Computed values

olivine-type Mg2SiS4 by r2SCAN => mean energy of the longitudinal polar phonons 47 meV
ordered Mg0.5Zn0.5S (I-42d) by r2SCAN => mean energy of the longitudinal polar phonons 47 meV
CaMg2CrN4 (Pmn21) by r2SCAN => mean energy of the longitudinal polar phonons 76 meV
Ag6Mo2O7ClF3 (P3m1) by r2SCAN => mean energy of the longitudinal polar phonons 32 meV
Ca3B2S6 (C2/c) by r2SCAN => mean energy of the longitudinal polar phonons 34 meV
Ba2HfSe4 (I4/mmm) by r2SCAN+rVV10 and r2SCAN => mean energy of the longitudinal polar phonons 21 meV
Ca3SnH2 (Cmcm) by r2SCAN => mean energy of the longitudinal polar phonons 29 meV
CuRhGeS4 (Imma) by r2SCAN => mean energy of the longitudinal polar phonons 27 meV